DFT results

[DFT-r2SCAN] BaMg3In2 (P63/mmc): reflectance (450 nm) = 57 %, reflectance (550 nm) = 61 %, reflectance (633 nm) = 64 %, reflectance (650 nm) = 65 %
[DFT-r2SCAN] Co₃Fe₂ (R-3m): reflectance (450 nm) = 50 %, reflectance (550 nm) = 47 %, reflectance (633 nm) = 51 %, reflectance (650 nm) = 52 %